First-principles data

When Ta₄W in I4/m, no. 87 is calculated with r²SCAN, the volume of the unit cell (Z = 2) is 175.8 Å³ and the volume per atom is 17.58 Å³. When Mn₂FePdNi₂ in P3m1, no. 156 is calculated with GGA-PBEsol, the unit cell volume is 72.91 Å³ and the number of atoms in the cell is 6. When Mg2Pd3Sn in P-3m1 is calculated with r2SCAN+D3(BJ), the cell volume is 96.20 Å³ and the number of atoms in the cell is 6. We ran r²SCAN on TiIrSn in F-43m and found that its unit cell volume (12 atoms) is 235.1 Å³ and its volume per atom is 19.59 Å³.